DFT results

formula  symmetry  lab value  method  result
CrMnRh4Al2  P4/mmm, #123  -  r²SCAN  shear modulus 101 GPa; Young's modulus 260 GPa; Poisson ratio 0.29; density 8.77 g/cm³; hydrostatic bulk modulus 202 GPa; universal anisotropy index 0.39
Rb2Pb(SeO4)2  R-3m, #166  -  r²SCAN  shear modulus 19.9 GPa; Young's modulus 51.7 GPa; Poisson ratio 0.30; density 5.20 g/cm³; hydrostatic bulk modulus 42.4 GPa; universal anisotropy index 0.19
Bi2NiScO6  Pc  -  r²SCAN+U  shear modulus 65.6 GPa; Young's modulus 170 GPa; Poisson ratio 0.30; density 8.24 g/cm³; hydrostatic bulk modulus 140 GPa; universal anisotropy index 0.07
Mg4RhPd3  R-3m  -  r²SCAN  shear modulus 52.6 GPa; Young's modulus 136 GPa; Poisson ratio 0.29; density 7.03 g/cm³; hydrostatic bulk modulus 111 GPa; universal anisotropy index 0.54
YGa2Bi  P4/mmm  -  r²SCAN  shear modulus 30.3 GPa; Young's modulus 78.3 GPa; Poisson ratio 0.29; density 7.86 g/cm³; hydrostatic bulk modulus 62.5 GPa; universal anisotropy index 0.28
Zn2Co3IrS8  P-43m, #215  -  r²SCAN  shear modulus 60 GPa; Young's modulus 154 GPa
Tl2Fe(SO4)2·6H2O Tutton salt  -  -  r²SCAN+U  shear modulus 8.7 GPa; Young's modulus 23.6 GPa; Poisson ratio 0.36; density 3.72 g/cm³; hydrostatic bulk modulus 26.9 GPa; universal anisotropy index 0.87
Cu4ZrSe4  P-43m, #215  -  r²SCAN  shear modulus 31 GPa; Young's modulus 80 GPa
Ca2Rh3IrGe4  P-4m2  -  r²SCAN  shear modulus 66.1 GPa; Young's modulus 167 GPa; Poisson ratio 0.26; density 8.09 g/cm³; hydrostatic bulk modulus 115 GPa; universal anisotropy index 0.22
GdRh3Si2  P6/mmm  -  r²SCAN  shear modulus 108 GPa; Young's modulus 272 GPa; Poisson ratio 0.26; density 9.04 g/cm³; hydrostatic bulk modulus 187 GPa; universal anisotropy index 0.07
Cu2GeSiTe4  Fmm2, #42  -  r²SCAN+rVV10  shear modulus 17.8 GPa; Young's modulus 47.1 GPa; Poisson ratio 0.32; density 5.66 g/cm³; hydrostatic bulk modulus 39.8 GPa; universal anisotropy index 1.1
La5BiSe4  Immm, #71  -  r²SCAN+rVV10  shear modulus 35.0 GPa; Young's modulus 90.0 GPa; Poisson ratio 0.28; density 6.80 g/cm³; hydrostatic bulk modulus 69.5 GPa; universal anisotropy index 2.7
CaAg2S2  P-3m1, #164  -  r²SCAN  shear modulus 29 GPa; Young's modulus 76 GPa
La2Ir4Ge3P  P-4m2, #115  -  r²SCAN  shear modulus 69.1 GPa; Young's modulus 182 GPa; Poisson ratio 0.32; density 11.7 g/cm³; hydrostatic bulk modulus 166 GPa; universal anisotropy index 0.03
gittinsite (CaZrSi2O7)  -  density = 3.63 g/cm³ (gittinsite)  r²SCAN  shear modulus 65.9 GPa; Young's modulus 172 GPa; Poisson ratio 0.31; density 3.64 g/cm³; hydrostatic bulk modulus 145 GPa; universal anisotropy index 0.97
Sr3Sn5  Cmcm, #63  -  r²SCAN  shear modulus 20.4 GPa; Young's modulus 51.5 GPa; Poisson ratio 0.26; density 5.60 g/cm³; hydrostatic bulk modulus 35.7 GPa; universal anisotropy index 0.13